{"formula": "BaCd3O4", "sg": "#65", "xc": "r2SCAN+rVV10", "remark": "doubtful: it includes the strain energy of another functional's geometry", "energy of formation [eV per atom]": -1.62}
{"formula": "MnSnNi6", "sg": "P4/mmm", "case": "1 + 1 superlattice", "xc": "PBEsol", "energy of formation [eV per atom]": -0.14}
{"formula": "GdCuO3", "sg": "#167", "xc": "r2SCAN+U", "energy of formation [eV per atom]": -2.20}
{"formula": "AlTa3O9", "sg": "#188", "xc": "r2SCAN", "energy of formation [eV per atom]": -2.89}